Simulation summary

La4Co2Sn (Cc)
functional: r²SCAN
volume: 27 Å³/atom

PuNb2O8 (C2/m)
functional: r²SCAN
calculated least direct gap: 1.57 eV
calculated band gap with spin-orbit coupling: 1.38 eV

Ti4CrZn3 (P4/mmm)
functional: r²SCAN
states at the Fermi level per eV per atom of its element (Ti 3d): 0.64
states at the Fermi level per eV per atom of its element (Cr 3d): 0.88
states at the Fermi level per eV per atom of its element (Zn 3d): 0.009

YGaAl (C2/m)
functional: r²SCAN
field gradient Vzz (Al): 1.27 ×10²¹ V/m²
field gradient's asymmetry (Al): 0.17
quadrupole coupling size (Al): 4.52 MHz
highest NQR line (Al): 1.35 MHz

LuMo5 (P4/mmm)
functional: r²SCAN
lowest optical phonon at the zone centre (negative if imaginary): 66.61 cm⁻¹

wurtzite BP (11-20), outermost layer BP, subsurface BP, from the bulk band edges
functional: HSE
surface electron affinity: 3.6 eV

Si, As(Si)–Si(i) pair
functional: HSE
remark: As_Si–Si_i(0) has rearranged away from the named sites
binding energy (positive if they attract) (As_Si(+1) + Si_i(-1) → As_Si–Si_i(0)): 0.97 eV

Eu7H12Br2 (P-6)
functional: r²SCAN
nearest neighbours (Eu–H): 2.33 Å
nearest neighbours (Eu–Br): 3.11 Å

SrSnN2 (I-42d)
functional: r²SCAN
mean electron effective mass: 0.25 m_e

Nb2PS10 (P2_12_12), Se(S), 4c site at fractional coordinates (0.17, 0.11, 0.6), growth optimized for forming this defect
functional: r2SCAN+rVV10 with HSE06 band edges
formation energy with Fermi level in mid gap: 0.17 eV

RbAcCr2O8 (P-3m1)
functional: r²SCAN
electrons per atom (filled shells, Ac 5f): 0.4
band centre from the valence band top (filled shells, Ac 5f): -1.76 eV
electrons per atom (filled shells, O 2p): 4.7
band centre from the valence band top (filled shells, O 2p): -1.70 eV

Y3Ir gate electrode on a-Al2O3
functional: r²SCAN
remark: a learned potential made the glass; this method failed a lab check: effective work function on HfO₂
effective work function: 3.42 eV

ZrRuFeSn (P-43m)
functional: sX-LDA
calculated band gap: 1.3 eV

Sc2HfCo3 (P-3m1)
functional: r²SCAN
mean Bader charge (Sc): 1.46 e
mean Bader charge (Hf): 1.29 e
mean Bader charge (Co): -1.40 e

Sr8PdPt2 (C2/m)
functional: r²SCAN
elastic constant (C46): 3.6 GPa

Hg2P2O7·2H2O (P-1)
functional: r2SCAN + spin-orbit coupling
valence spin splitting: 0.00 meV
valence spin splitting coefficient α: 0.00 eV Å
conduction spin splitting: 0.00 meV
conduction spin splitting coefficient α: 0.00 eV Å

Cs3Ac3ThSe8 (R-3m), 600 K
functional: r2SCAN+rVV10
median free path (heat carriers): 11 nm
median speed (heat carriers): 1.6 km/s
median lifetime (heat carriers): 6.4 ps

TaCo8 (I4/mmm), neutral V(Co) (next to 10 Co and 2 Ta), supercell of 27 atoms, under tantalum-rich conditions
functional: GGA-PBEsol
formation energy: 1.8 eV

Y3AgAu2In3 (P-62m), (11-21) surface, ending in 2 Au over 2 Y
functional: r²SCAN
work function: 3.6 eV

LiYBr4 (P2/m), +2% [010] uniaxial strain, lateral dimensions fixed
functional: HSE06+BSE
binding energy of the lowest direct exciton: 0.830 eV
refractive index at 589 nm with excitons: 2.013

InAl3N2As2 (P3m1)
functional: HSE12
density of states within about 0.2 eV of the Fermi level: 0.037 states/eV per atom

PtSO4 (P4_2/m), 300 K
functional: r²SCAN
lattice thermal conductivity: 20 W/(m K)
isotopically pure lattice thermal conductivity: 21 W/(m K)
lattice thermal conductivity in 100 nm grains: 11 W/(m K)
lattice thermal diffusivity: 11 mm²/s
isochoric heat capacity: 1.92 MJ/(m³ K)
heat capacity weighted anharmonic linewidth percent of frequency: 0.83

LaIr6Ge3Si (P-6m2)
functional: r²SCAN
nearest neighbours (Ir–Si): 2.43 Å
nearest neighbours (Ir–Ge): 2.48 Å
nearest neighbours (La–Ge): 3.12 Å

LaSi3As5 (P2_1)
functional: r2SCAN+rVV10
calculated band gap: 0.0 eV

HfPd9Bi2 (P4/mmm)
functional: r²SCAN
field gradient Vzz (Hf): 1.74 ×10²¹ V/m²
field gradient's asymmetry (Hf): 0.00
quadrupole coupling size (Hf): 142 MHz
highest NQR line (Hf): 30.3 MHz
field gradient Vzz (Bi): 6.18 ×10²¹ V/m²
field gradient's asymmetry (Bi): 0.00

Au3NbTe4 (P-43m), interstitial Te
functional: r2SCAN+rVV10 with HSE06 band edges
transition level above valence band (+2/0): 0.18 eV
transition level below conduction band (+2/0): 1.40 eV
transition level above valence band (0/-1): 0.89 eV
transition level below conduction band (0/-1): 0.69 eV

Ti2Cr4Ga3C3 (C2/c)
functional: r²SCAN
states at the Fermi level: 0.40 per eV per atom

GaAl2Sb3 (Cc)
functional: derived from HSE06, and from the study of doping limits (r2SCAN+rVV10, against HSE06's band edges)
span between the two doping limits: 2.07 eV

KRbAg2O4 (Amm2)
functional: HSE
remark: doubtful: it includes the strain energy of another functional's geometry
energy of mixing from RbAgO2 and KAgO2 in the Cmcm structure: 4.615 meV/atom

substitutional Al on the Ga or In site at the In0.25Ga0.75As/GaAs(001) heterointerface, at a coverage of 0.78 × 10¹⁴ atoms cm⁻²
functional: r²SCAN
segregation energy (from the interior of GaAs): -0.03 eV
segregation energy (from the interior of In0.25Ga0.75As): 0.00 eV
shift of the band offsets (In0.25Ga0.75As less GaAs): 0.00 eV

double perovskite LiSr2ReO6 (Fm-3m)
functional: r²SCAN
bulk modulus: 105 GPa

Ag2InGaTe2Se2 (C2)
functional: r2SCAN+rVV10
mean electron effective mass: 0.09 m_e